First-principles data

crystal, symmetry, system, functional, remark, energy barrier for dissociating gaseous H₂O on the surface (r²SCAN) [eV]
InAg₆Li₁₂, R3̄, (0001) surface, r2SCAN meta-GGA, "on (0001), with the saddle 0.63 eV below the gas", 0.00